| Formula | Symmetry | System | Method | Remark | Result |
|---|---|---|---|---|---|
| orthorhombic BiSbTe | #62 | n-type carriers | HSE06 + spin-orbit coupling | - | Seebeck coefficient at 300 K (doping 1e+18 per cm³) -19 μV/K; Seebeck coefficient at 300 K (doping 1e+19 per cm³) -32 μV/K; Seebeck coefficient at 300 K (doping 1e+20 per cm³) -85 μV/K; Seebeck coefficient at 300 K (doping 1e+21 per cm³) -31 μV/K |
| triclinic Cu4Mo5O17 | #2 | - | HSE06 + spin-orbit coupling | The electrons are so heavy that they may hop rather than move in bands, which the calculation assumes | undoped conductivity over relaxation time (900 K) 0.00015 ×10¹⁸ per Ω m s |
| Tl3Ca2PaS6 | C2/m | - | r2SCAN+rVV10 | - | electrons per atom (filled shells, S 3p) 4.8; band centre from the valence band top (filled shells, S 3p) -1.89 eV |
| orthorhombic Sb3AsS6 | #26 | n-type carriers | r2SCAN + spin-orbit coupling | The undoped crystal's own electrons and holes change the coefficient by 10 μV/K or more up to 10¹⁸ per cm³ at 900 K, and the second set's often at heavier doping and lower temperature too. Those values hang on the gap, and on giving electrons and holes the same relaxation time. r2SCAN usually makes a gap too narrow. HSE06 gives these bands a gap of 1.42 eV | Seebeck coefficient at 900 K (doping 1e+18 per cm³) -551 μV/K; Seebeck coefficient at 900 K (doping 1e+19 per cm³) -399 μV/K; Seebeck coefficient at 900 K (doping 1e+20 per cm³) -212 μV/K; Seebeck coefficient at 900 K (doping 1e+21 per cm³) -57 μV/K |
| rhombohedral NaRhSSe | #160 | - | DFT (LDA) | - | formation energy -0.8 eV per atom |
| orthorhombic Pd3InBi2 | #63 | - | DFT (r2SCAN) | - | mean Bader basin volume (Pd) 20.0 Å³; mean Bader basin volume (In) 20.0 Å³; mean Bader basin volume (Bi) 25.1 Å³ |
| tetragonal HfPd6Au | #123 | - | DFT (r2SCAN) | - | formation energy -0.5 eV per atom |
| monoclinic GaUCl6 | #12 | - | r2SCAN+rVV10 | - | layer electron affinity 5.51 eV; layer thickness between outermost nuclei 3.49 Å; layer spacing in the crystal 5.32 Å; shortest contact between layers 3.60 Å |